Task: estimate the DFT-HSE06 result for Pd3MnO8 (#166).
Answer: net magnetization 0.00 μ_B/atom

Task: estimate the r²SCAN+DMFT at 600 K with a fixed double counting result for Cr4CoAl3 (P4/mmm) (double counting: fixed, bands: r2scan, kelvin: 600).
Answer: magnetic-ion contribution to the states at the poorer edge of the DMFT gap (0 if there is no gap or a wide band sets it) 0.00 %

Task: estimate the r²SCAN+rVV10 result for amorphous Sn51In49 oxide (remark: a learned potential made the glass).
Answer: harmonic heat capacity at 100 K 0.160 J g⁻¹ K⁻¹, harmonic heat capacity at 150 K 0.234 J g⁻¹ K⁻¹, harmonic heat capacity at 200 K 0.292 J g⁻¹ K⁻¹, harmonic heat capacity at 250 K 0.335 J g⁻¹ K⁻¹, harmonic heat capacity at room temperature 0.366 J g⁻¹ K⁻¹ and harmonic heat capacity at 400 K 0.405 J g⁻¹ K⁻¹

Q: What does DFT-r2SCAN give for CuIn5S8 (C2)?
A: The averaged Cu self-IFC is 54 N/m, the averaged In self-IFC is 157 N/m and the averaged S self-IFC is 129 N/m.

Task: estimate the r²SCAN+rVV10 result for the (101) face of In2TeS4 (#87) (S termination above In, S and Te, from the bulk band edges).
Answer: E_vac − E_CBM 4.26 eV

Q: What does DFT-r2SCAN give for AlScCa2S5 (#36)?
A: The elastic stiffness constant C11 is 133 GPa, the elastic stiffness constant C12 is 31.0 GPa, the elastic stiffness constant C13 is 22.1 GPa, the elastic stiffness constant C22 is 87.1 GPa, the elastic stiffness constant C23 is 44.6 GPa and the elastic stiffness constant C33 is 60.7 GPa.

Q: What does r²SCAN+rVV10 give for Co2B(101) grown on Ca3SnO(110) (remark: this method failed a lab check: work of separation)?
A: The work of separation is 1.84 J/m2.

Q: What does r²SCAN and HSE06 give for TaEuBa2O6 (#148)?
A: The clamped-ion dielectric permittivity ε(∞) is 4.15, the ionic dielectric constant ε_ion is 32.8, the index of refraction (n) is 2.04, the n_max − n_min is 0.016, the R (below E_g) is 0.117 and the electronic polarizability is 18.9 Å³ per formula unit.